ZrSe (P6₃mc, no. 186) / SevenNet-0 (machine-learned potential) / energy relative to the P-6m2 structure: 380.0 meV/atom